Simulation summary

Q: What does r²SCAN give for hexagonal La4FeOS6 (P63mc)?
A: The m_e* (DOS) is 6.0 m0, the electron effective density of states (Nc) at room temperature is 3.7e+20 per cm³, the energy separation to the next conduction band of the same spin is 0.00 eV, the ΔE from CBM to opposite-spin CBM is 1.54 eV, the effective mass of holes is 23 m0 and the m*_DOS,h is 10 m0.

Q: What does r2SCAN+rVV10 give for tetragonal NiCoSe2 (P-4m2)?
A: The density is 6.24 g/cm3.